First-principles data

## C5MoTi4 (space group R-3m, No. 166), Yb in dilute solid solution
r2SCAN results
heat of solution of Yb: -0.41 eV
heat of solution of Yb at saturation: 0.22 eV
change of volume by one atom of Yb: 5.7 Å³